Calculated properties

Formula  Symmetry  Functional  Result
monoclinic Sc2Rh2In3  C2/m  r²SCAN  electrons per atom (filled shells, Sc 3d) 1.7; band centre from the Fermi level (filled shells, Sc 3d) -2.05 eV; electrons per atom (filled shells, Rh 4d) 8.4; band centre from the Fermi level (filled shells, Rh 4d) -2.57 eV; electrons per atom (filled shells, In 5s) 1.1; band centre from the Fermi level (filled shells, In 5s) -6.34 eV
monoclinic PbBeSiO4  Cm  r²SCAN  electrons per atom (filled shells, Pb 6s) 1.8; band centre from the valence band top (filled shells, Pb 6s) -4.95 eV; electrons per atom (filled shells, Pb 6p) 0.8; band centre from the valence band top (filled shells, Pb 6p) -2.78 eV; electrons per atom (filled shells, Si 3p) 0.9; band centre from the valence band top (filled shells, Si 3p) -4.37 eV
monoclinic NaPtF5  C2/c  r²SCAN  electrons per atom (filled shells, Pt 5d) 7.3; band centre from the valence band top (filled shells, Pt 5d) -3.62 eV; electrons per atom (filled shells, F 2p) 5.6; band centre from the valence band top (filled shells, F 2p) -3.58 eV
orthorhombic Sc2Rh3Ir3  Pmmm  r²SCAN  electrons per atom (filled shells, Sc 3d) 1.9; band centre from the Fermi level (filled shells, Sc 3d) -2.73 eV; electrons per atom (filled shells, Rh 4d) 8.3; band centre from the Fermi level (filled shells, Rh 4d) -2.63 eV; electrons per atom (filled shells, Ir 5d) 8.0; band centre from the Fermi level (filled shells, Ir 5d) -2.88 eV
orthorhombic CoSnSb  Pmn21  r²SCAN  electrons per atom (filled shells, Sb 5s) 1.7; band centre from the Fermi level (filled shells, Sb 5s) -9.28 eV; electrons per atom (filled shells, Sb 5p) 3.3; band centre from the Fermi level (filled shells, Sb 5p) -3.23 eV
tetragonal La2Ag3ZnSn4  P-4m2  r²SCAN  electrons per atom (filled shells, La 5d) 2.1; band centre from the Fermi level (filled shells, La 5d) -2.22 eV; electrons per atom (filled shells, La 4f) 0.2; band centre from the Fermi level (filled shells, La 4f) -1.38 eV; electrons per atom (filled shells, Ag 4d) 9.8; band centre from the Fermi level (filled shells, Ag 4d) -5.47 eV
CaHgSiO4·H2O  Cc  r²SCAN  electrons per atom (filled shells, O 2p) 5.2; band centre from the valence band top (filled shells, O 2p) -2.58 eV
trigonal Tl3PbMn2Cl9  P-3m1  r²SCAN+U+rVV10  electrons per atom (filled shells, Mn 3d) 5.2; band centre from the valence band top (filled shells, Mn 3d) -2.81 eV; electrons per atom (filled shells, Cl 3p) 5.6; band centre from the valence band top (filled shells, Cl 3p) -2.25 eV
tetragonal La2AgGa3Al4  P-4m2  r²SCAN  electrons per atom (filled shells, Ga 4s) 1.0; band centre from the Fermi level (filled shells, Ga 4s) -7.29 eV; electrons per atom (filled shells, Ga 4p) 2.3; band centre from the Fermi level (filled shells, Ga 4p) -3.34 eV; electrons per atom (filled shells, Al 3p) 2.0; band centre from the Fermi level (filled shells, Al 3p) -3.57 eV
rhombohedral Ag6UF12  R-3  r²SCAN  electrons per atom (filled shells, F 2p) 5.5; band centre from the Fermi level (filled shells, F 2p) -4.63 eV
orthorhombic MgIn  Pmma  r²SCAN  electrons per atom (filled shells, In 5s) 1.5; band centre from the Fermi level (filled shells, In 5s) -5.38 eV; electrons per atom (filled shells, In 5p) 2.7; band centre from the Fermi level (filled shells, In 5p) -3.07 eV
monoclinic MoO2Br2  Cc  r²SCAN+rVV10  electrons per atom (filled shells, Mo 4d) 3.6; band centre from the valence band top (filled shells, Mo 4d) -4.47 eV; electrons per atom (filled shells, O 2p) 4.6; band centre from the valence band top (filled shells, O 2p) -3.97 eV; electrons per atom (filled shells, Br 4p) 5.2; band centre from the valence band top (filled shells, Br 4p) -1.30 eV